{"compound": "ScPSe2S2", "space_group": "P-1", "method": "r2SCAN with spin–orbit coupling", "900 K thermoelectric power (TEP) without doping [uV/K]": -499}
{"compound": "ZnTe", "space_group": "P6_422", "method": "HSE06 with spin–orbit coupling", "a-axis Seebeck coefficient αa (undoped, T = 900 K) [uV/K]": -517, "intrinsic Seebeck coefficient along the c axis at 900 K [uV/K]": -56}
{"compound": "orthorhombic Ag2SO4", "space_group": "Fddd", "method": "r2SCAN with spin–orbit coupling", "900 K thermoelectric power (TEP) without doping [uV/K]": -698}
{"compound": "SiP", "space_group": "R-3m", "method": "r2SCAN with spin–orbit coupling", "remark": "The undoped crystal's own electrons and holes change the coefficient by 10 μV/K or more up to 10¹⁸ per cm³ at 600 K and up to 10¹⁹ at 900 K, and the second set's often at heavier doping and lower temperature too. Those values hang on the gap, and on giving electrons and holes the same relaxation time. r2SCAN usually makes a gap too narrow. HSE06 gives these bands a gap of 1.09 eV", "600 K thermoelectric power (TEP) without doping [uV/K]": -80, "900 K thermoelectric power (TEP) without doping [uV/K]": -90}
{"compound": "BaAl2Si2", "space_group": "Cmcm", "method": "r2SCAN with spin–orbit coupling", "remark": "The undoped crystal's own electrons and holes change the coefficient by 10 μV/K or more up to 10²¹ per cm³ at 300 K, up to 10²¹ at 600 K and up to 10²¹ at 900 K, and the second set's often at heavier doping and lower temperature too. Those values, of which some even have their sign reversed, hang on the overlap, and on giving electrons and holes the same relaxation time. r2SCAN can close a real gap", "a-axis Seebeck coefficient αa (undoped, T = 300 K) [uV/K]": -22, "a-axis Seebeck coefficient αa (undoped, T = 600 K) [uV/K]": -32, "a-axis Seebeck coefficient αa (undoped, T = 900 K) [uV/K]": -38, "undoped thermopower at 900 K with ∇T along b [uV/K]": 29}
{"compound": "Ag3PO4", "space_group": "C2/c", "method": "HSE06 with spin–orbit coupling", "Seebeck coefficient along the maximum-conductivity direction at zero doping and T = 900 K [uV/K]": -584, "undoped Seebeck coefficient along the second-best conducting direction at 900 K [uV/K]": -676, "thermopower S at 900 K (undoped, direction of third-highest electrical conductivity) [uV/K]": -594}
{"compound": "Bi2Se3", "space_group": "C2/m", "method": "r2SCAN with spin–orbit coupling", "remark": "The undoped crystal's own electrons and holes change the coefficient by 10 μV/K or more up to 10¹⁹ per cm³ at 600 K and up to 10²⁰ at 900 K, and the second set's often at heavier doping and lower temperature too. Those values, of which some even have their sign reversed, hang on the gap, and on giving electrons and holes the same relaxation time. r2SCAN usually makes a gap too narrow. HSE06 gives these bands a gap of 0.57 eV", "300 K thermoelectric power (TEP) without doping [uV/K]": -343, "600 K thermoelectric power (TEP) without doping [uV/K]": -170, "900 K thermoelectric power (TEP) without doping [uV/K]": -112}
{"compound": "LaTeCl", "space_group": "P4/nmm", "method": "r2SCAN with spin–orbit coupling", "remark": "The undoped crystal's own electrons and holes change the coefficient by 10 μV/K or more up to 10¹⁹ per cm³ at 900 K, and the second set's often at heavier doping and lower temperature too. Those values hang on the gap, and on giving electrons and holes the same relaxation time. r2SCAN usually makes a gap too narrow. HSE06 gives these bands a gap of 0.89 eV", "600 K thermoelectric power (TEP) without doping [uV/K]": -168, "900 K thermoelectric power (TEP) without doping [uV/K]": -129}
{"compound": "GeSe2", "space_group": "Ibam", "method": "r2SCAN with spin–orbit coupling", "remark": "The undoped crystal's own electrons and holes change the coefficient by 10 μV/K or more up to 10¹⁸ per cm³ at 900 K, and the second set's often at heavier doping and lower temperature too. Those values hang on the gap, and on giving electrons and holes the same relaxation time. r2SCAN usually makes a gap too narrow. HSE06 gives these bands a gap of 1.71 eV", "a-axis Seebeck coefficient αa (undoped, T = 600 K) [uV/K]": -381, "a-axis Seebeck coefficient αa (undoped, T = 900 K) [uV/K]": -292, "undoped thermopower at 600 K with ∇T along b [uV/K]": -578, "undoped thermopower at 900 K with ∇T along b [uV/K]": -469, "intrinsic Seebeck coefficient along the c axis at 600 K [uV/K]": -499, "intrinsic Seebeck coefficient along the c axis at 900 K [uV/K]": -359}